DFT-PBE predicts that cubic K2ReI6 (dipotassium hexaiodorhenate) (Fm-3m) has a cell volume V of 1521 Å³ and a number of atoms in the cell of 36.

CHGNet 0.3.0 (machine-learned potential) predicts that monoclinic Al4AsPSb2 (Pm) has a volume of the conventional unit cell of 203.5 Å³ and a number of formula units Z of 1.

DFT-r2SCAN gives orthorhombic PuFePb2O8 (Cmmm) a volume of the unit cell of 320.6 Å³, a number of atoms in the cell of 24 and a volume per atom of 13.36 Å³.

PBE+D3(BJ) predicts that trigonal tellurium has a conventional cell volume of 96.30 Å³ and a number of atoms in the cell of 3.

r²SCAN+U+rVV10 predicts that orthorhombic NiKBr3 (Pnma) has a unit-cell volume of 519.2 Å³ and a number of atoms in the cell of 20.

DFT (LDA) predicts that CaGe2 (P63mc) has a volume of the unit cell of 133.9 Å³ and a number of formula units Z of 2.

DFT-PBEsol gives trigonal La2Sr (P-3m1) a unit cell volume (3 atoms) of 117.7 Å³.

PET-OMat-S (machine-learned potential) predicts that monoclinic CuFe2Hf2 (C2/c) has a unit cell volume (20 atoms) of 306.6 Å³.